BaLa₂CuO₅ [I4cm, No. 108] / r²SCAN+U / energy above the convex hull: 50 meV atom⁻¹ / mass per unit volume: 6.73 g cm⁻³
HfVIrAl [F4̄3m, No. 216] / DFT (r2SCAN) / energy above the convex hull: 0.0 meV atom⁻¹ / energy of cohesion: 6.28 eV/atom / mass per unit volume: 11.75 g cm⁻³ / ΔH_f (incl. SOC): -0.844 eV/atom
C12H11ClN4O [P-1] / r²SCAN+rVV10 / energy above the convex hull: 227 meV atom⁻¹ / energy of cohesion: 5.01 eV/atom / mass per unit volume: 1.52 g cm⁻³
Ag₂PdO₂ [Immm, No. 71] / DFT (r2SCAN) / energy above the convex hull: 33 meV atom⁻¹ / energy of cohesion: 3.42 eV/atom / mass per unit volume: 8.63 g cm⁻³
CdBeTe₂ [Pna2₁, No. 33] / r²SCAN+rVV10 / energy above the convex hull: 18 meV atom⁻¹ / energy of cohesion: 3.03 eV/atom / mass per unit volume: 5.63 g cm⁻³ / ΔH_f (incl. SOC): -0.462 eV/atom
AgIn₂AsTe₂ [I4̄m2, No. 119] / r²SCAN+rVV10 / energy above the convex hull: 12 meV atom⁻¹ / energy of cohesion: 3.08 eV/atom / mass per unit volume: 5.85 g cm⁻³ / ΔH_f (incl. SOC): -0.322 eV/atom
NiSnF4 [C2] / r²SCAN+U+rVV10 / energy above the convex hull: 47 meV atom⁻¹ / mass per unit volume: 5.10 g cm⁻³ / ΔH_f (incl. SOC): -2.307 eV/atom
NaInS2 [R-3m] / DFT (r2SCAN) / energy above the convex hull: 0.0 meV atom⁻¹ / energy of cohesion: 3.45 eV/atom / mass per unit volume: 3.99 g cm⁻³
CuSc₅Se₈ [F4̄3m, No. 216] / DFT (r2SCAN) / energy above the convex hull: 49 meV atom⁻¹ / energy of cohesion: 4.89 eV/atom / mass per unit volume: 4.48 g cm⁻³
Ac₃N₂Cl₃ [Cmcm, No. 63] / r²SCAN+rVV10 / energy above the convex hull: 42 meV atom⁻¹ / energy of cohesion: 5.37 eV/atom / mass per unit volume: 6.91 g cm⁻³ / ΔH_f (incl. SOC): -2.236 eV/atom
Fr₂PuO₃ [Cmc2₁, No. 36] / r²SCAN+U / energy above the convex hull: 0.0 meV atom⁻¹ / mass per unit volume: 8.16 g cm⁻³
TlCoAsCl6 [P312] / r²SCAN+U+rVV10 / energy above the convex hull: 75 meV atom⁻¹ / mass per unit volume: 3.68 g cm⁻³ / ΔH_f (incl. SOC): -0.889 eV/atom